Simulation summary

According to r2SCAN, Na$_6$TeO$_6$ (sodium orthotellurate) (space group R$\bar{3}$, No. 148) has a V$_{zz}$ at the O nucleus of 11.9 ×10²¹ V/m², an EFG asymmetry parameter η at the O site of 0.10, an O NQCC (absolute value) of 7.39 MHz and a frequency of the uppermost O NQR line of 2.21 MHz.
According to r2SCAN, RbZn$_3$(CO$_3$)$_4$ (space group R32, No. 155) has a V$_{zz}$ at the Rb nucleus of -7.40 ×10²¹ V/m², an EFG asymmetry parameter η at the Rb site of 0.00, a Rb NQCC (absolute value) of 23.9 MHz, a frequency of the uppermost Rb NQR line of 11.9 MHz, a V$_{zz}$ at the Zn nucleus of 2.53 ×10²¹ V/m² and an EFG asymmetry parameter η at the Zn site of 0.36.
At the r2SCAN level, Zr8C3Sb2N3 (space group P-3m1) shows a V$_{zz}$ at the Sb nucleus of -19.1 ×10²¹ V/m², an EFG asymmetry parameter η at the Sb site of 0.00, a Sb NQCC (absolute value) of 250 MHz and a frequency of the uppermost Sb NQR line of 75.1 MHz.
According to r2SCAN, Ta$_2$V$_3$Ir intermetallic (space group P6$_3$/mmc, No. 194) has a V$_{zz}$ at the V nucleus of -2.61 ×10²¹ V/m² and an EFG asymmetry parameter η at the V site of 0.85.